Within r2SCAN, TaNb2N3 (space group P31m) is found to have a volume of the conventional unit cell (12 atoms) of 156.9 Å³ and a volume per atom of 13.08 Å³.
Within PBEsol, ordered PbTe0.75Se0.25 (space group No. 221) is found to have a volume of the conventional unit cell (8 atoms) of 256.8 Å³ and a volume per atom of 32.11 Å³.
Within r2SCAN, BePb4SSe4 (space group No. 160) is found to have a volume of the conventional unit cell (hexagonal axes) of 967.9 Å³, a number of formula units Z of 3 and a volume per atom of 32.26 Å³.
ScFeGa5 (space group P4/mmm) was studied in r2SCAN, where its volume of the conventional unit cell (7 atoms) equals 113.4 Å³ and its volume per atom equals 16.20 Å³.
Within r2SCAN, TaO (space group No. 221) is found to have a volume of the conventional unit cell of 74.52 Å³ and a number of formula units Z of 3.
Within PBE, Sn5Ge4Si (space group R3m) is found to have a volume of the conventional unit cell (hexagonal axes) of 894.2 Å³ and a number of atoms in the cell of 30.
RuPtNi2Al2 (space group No. 99) was studied in r2SCAN+rVV10, where its volume of the conventional unit cell (6 atoms) equals 75.10 Å³.
Within MACE-MPA-0 (machine-learned potential), Ba2Lu2O5 (space group No. 123) is found to have a volume of the conventional unit cell of 158.2 Å³ and a number of formula units Z of 1.
BeMgSn2Sb4 (space group No. 121) was studied in rVV10, where its volume of the conventional unit cell equals 517.2 Å³ and its number of atoms in the cell equals 16.
Within r2SCAN+rVV10, Fr2Mg2Te3 (space group C2/m) is found to have a volume of the conventional unit cell of 574.1 Å³ and a number of formula units Z of 2.
Within PET-MAD-S 1.6+D3(BJ) (machine-learned potential), YAl2N3 (space group No. 164) is found to have a volume of the conventional unit cell (6 atoms) of 61.20 Å³.
Within PET-OMat-S (machine-learned potential), Mg3Mn3Se4Te2 (space group No. 156) (remark: not the ground state) is found to have a volume of the conventional unit cell of 343.0 Å³ and a number of formula units Z of 1.